| formula | symmetry | functional | density of states within about 0.2 eV of the Fermi energy [states/eV per atom] |
|---|---|---|---|
| Li4RhAg3 | R-3m | LAK | 0.262 |